First-principles data

C<sub>18</sub>H<sub>16</sub>N<sub>4</sub>O<sub>2</sub>S (P1) by r2SCAN+rVV10 => E above hull 208 meV atom⁻¹, cohesion energy 5.08 eV/atom, crystal density 1.53 g cm⁻³
PaCeS<sub>4</sub> (I4<sub>1</sub>/amd) by r²SCAN => E above hull 0.0 meV atom⁻¹, cohesion energy 5.77 eV/atom, crystal density 5.84 g cm⁻³